| crystal | space group | method | result |
|---|---|---|---|
| Hg3Th | P63/mmc, No. 194 | r2SCAN | unit cell volume 199.0 Å³; number of atoms in the cell 8; volume per atom 24.88 Å³ |
| AlCu | P4/mmm, No. 123 | PBE | cell volume V (2 atoms) 26.88 Å³ |
| SnGe2Te3 | P21/m | r²SCAN+rVV10 | conventional cell volume 362.1 Å³; number of atoms in the cell 12 |
| Cu2SiSe3 | Cc | r²SCAN+D3 | volume of the unit cell (24 atoms) 487.0 Å³ |